With r²SCAN, we obtain for La3B2N4 (Immm, No. 71) an electronic DOS at the Fermi energy of 0.12 per eV per atom.